1. tetragonal Al2CuAsSe2 (I-4m2), (100)-oriented surface: HSE06, as a correction to r²SCAN+rVV10 surface IP (HSE06) 5.69 eV, surface HSE06 electron affinity 3.77 eV
2. rock salt barium polonide, (100)-oriented surface: HSE06, as a correction to r²SCAN+rVV10 surface IP (HSE06) 4.56 eV, surface hybrid-functional (HSE06) electron affinity at the most stable facet 2.61 eV